First-principles data

ScInN2 [R-3m, #166] was studied in PBE, where its static dielectric constant equals 49.9. NaAlBr4 [I-42m, #121] was studied in r²SCAN+rVV10, where its static dielectric constant equals 8.3. Within PBE+D3(BJ), O1-NiO2 (ε_biax = -1.5% in the (0001) plane) (remark: doubtful) is found to have a static dielectric constant of 14.6. CsCuHfS3 [Cmcm, #63] was studied in r²SCAN, where its static dielectric constant equals 28.8. GaAl5N6 [R3, #146] (fixed InAl5N6 cell) was studied in PBEsol, where its static dielectric constant equals 9.5. LiCd2BrCl4 [P-3m1] was studied in r²SCAN+D4, where its static dielectric constant equals 6.3. InTiTaO6 [P42] was studied in r²SCAN, where its static dielectric constant equals 44.0. InAlN2 [P3m1, #156] (ε_biax = +1% in the (0001) plane) was studied in PBE (remark: doubtful), where its static dielectric constant equals 11.4.